Calculated properties

Compound  Symmetry  Method  Remark  Result
InTl3F6  Fm-3m, no. 225  DFT (r2SCAN)  has imaginary modes  min. phonon freq. (imag. as negative) -103 cm⁻¹; ω_max 515 cm⁻¹
BaScF5  C2/c  DFT (r2SCAN)  has imaginary modes  min. phonon freq. (imag. as negative) -134 cm⁻¹; ω_max 591 cm⁻¹; highest Γ-point LO phonon wavenumber 591 cm⁻¹
MoLaN3  Ama2, no. 40  DFT (r2SCAN)  has imaginary modes  min. phonon freq. (imag. as negative) -18 cm⁻¹; ω_max 956 cm⁻¹; highest Γ-point LO phonon wavenumber 956 cm⁻¹
BeLaH5  Imm2, no. 44  DFT (r2SCAN)  has imaginary modes  min. phonon freq. (imag. as negative) -643 cm⁻¹
Li6O5PCl  F-43m, no. 216  DFT (r2SCAN)  has imaginary modes  min. phonon freq. (imag. as negative) -99 cm⁻¹; ω_max 1097 cm⁻¹; highest Γ-point LO phonon wavenumber 1094 cm⁻¹
BiF3  P-3c1  DFT (r2SCAN)  has imaginary modes  min. phonon freq. (imag. as negative) -81 cm⁻¹; ω_max 448 cm⁻¹
Nb2SrBa3O9  P-3m1, no. 164  DFT (r2SCAN)  has imaginary modes  min. phonon freq. (imag. as negative) -103 cm⁻¹; ω_max 835 cm⁻¹
MoCuSbO6  P4_2nm, no. 102  r2SCAN+U  has imaginary modes  min. phonon freq. (imag. as negative) -34 cm⁻¹; ω_max 820 cm⁻¹
RuSrO3  C2/c, no. 15  DFT (r2SCAN)  has imaginary modes  min. phonon freq. (imag. as negative) -38 cm⁻¹
LaGa6  P4/nbm  DFT (r2SCAN)  has imaginary modes  min. phonon freq. (imag. as negative) -60 cm⁻¹; ω_max 270 cm⁻¹
Ba3GeO5  P-43m, no. 215  DFT (r2SCAN)  has imaginary modes  min. phonon freq. (imag. as negative) -42 cm⁻¹; ω_max 747 cm⁻¹
Bi2Ti2O7  Fd-3m  DFT (r2SCAN)  has imaginary modes  min. phonon freq. (imag. as negative) -131 cm⁻¹; ω_max 760 cm⁻¹